Simulation summary

## SrCo2As2 (strontium cobalt arsenide) [I4/mmm]
DFT-PBEsol results
volume of the unit cell: 174.2 Å³
number of atoms in the cell: 10

## SnSi4C5 [I-4]
PET-OMAD-S (machine-learned potential) results
unit-cell volume: 225.4 Å³
number of formula units Z: 2